{"compound": "YIrZn", "space_group": "Cmcm, No. 63", "method": "r2SCAN meta-GGA", "DOS(E_F) [per eV per atom]": 0.47}
{"compound": "ordered CdTe0.25Se0.75", "space_group": "Pmm2, No. 25", "system": "300 K", "method": "r²SCAN+rVV10", "lattice thermal conductivity κ_L in the a direction [W/m-K]": 3.9, "b-direction phonon thermal conductivity k_ph [W/m-K]": 3.5, "c-axis lattice thermal conductivity [W/m-K]": 3.7}
{"compound": "Mo (100) on PtGeSe (010)", "method": "r²SCAN+rVV10 with HSE06 band edges", "remark": "this method failed a lab check: a barrier's change between two metals on one substrate", "n-type Schottky barrier [eV]": 0.23, "p-type Schottky barrier [eV]": 0.67}
{"compound": "Sc2(CN2)3", "space_group": "R-3c, No. 167", "system": "Zr-on-Sc substitution", "method": "r²SCAN with HSE06 band edges", "remark": "further charges may be stable", "zero-phonon energy for hole capture at a centre of charge -1 [eV]": 3.57, "reorganization energy for hole capture by the q = -1 defect [eV]": 1.37, "mean phonon energy ħω for hole capture at q = -1 [meV]": 79, "classical NMP hole-capture barrier (initial charge state -1) [eV]": 0.88, "emission peak energy for radiative hole capture in charge state -1 [eV]": 2.20, "FWHM at 300 K of the luminescence from hole capture by a centre of charge -1 [eV]": 0.81}